Formula  Functional  Result
HfS2/GeBi2Te4 heterobilayer  r²SCAN+rVV10  adhesion energy 14.05 meV/Å²; interlayer separation 3.482 Å; dipole-induced potential step at the interface 0.14 eV
GeBi2Te4/WSe2 heterobilayer  r²SCAN+rVV10  adhesion energy 15.60 meV/Å²; interlayer separation 3.593 Å
ZrSe3 on PdSe2  r²SCAN+rVV10  adhesion energy 15.37 meV/Å²; interlayer separation 3.359 Å; dipole-induced potential step at the interface -0.067 eV
HfSe2 on PtS2  r²SCAN+rVV10  adhesion energy 14.4 meV/Å²; interlayer separation 3.37 Å; dipole-induced potential step at the interface -0.0177 eV